DFT results

1. Hf1 S2 Te2 Zr1 (No. 10): rev-vdW-DF2 unit cell volume (6 atoms) 157.9 Å³
2. In2CoSn (F-43m): DFT (r2SCAN) volume of the conventional unit cell 326.6 Å³, number of atoms in the cell 16
3. La2 Ni1 O6 Sn1 (No. 123): DFT (PBEsol) unit cell volume (Z = 1) 124.5 Å³
4. Fe3 Ge4 Ni1 (No. 146): DFT (r2SCAN) cell volume V (hexagonal axes, Z = 3) 310.3 Å³
5. NiAgAl4 (P3m1): PET-OMat-S (machine-learned potential) volume of the unit cell 91.52 Å³, number of formula units Z 1
6. In3 P2 Sb1 (No. 119): MACE-MPA-0 (machine-learned potential) unit-cell volume (12 atoms) 354.7 Å³
7. sulvanite-type Cu3NbTe4: r²SCAN+rVV10 volume of the conventional unit cell (Z = 1) 205.8 Å³
8. cubic inverse perovskite Ca3SiO: DFT (r2SCAN) unit-cell volume (5 atoms) 104.3 Å³